Calculations on La6P4SeS [C2/m, no. 12] with r2SCAN yield a cell volume (24 atoms) of 663.7 Å³.

With PET-MAD-S 1.6 (machine-learned potential), we obtain for Ga5P3As2 [I-4m2, no. 119] a volume of the unit cell of 424.7 Å³ and a number of formula units Z of 2.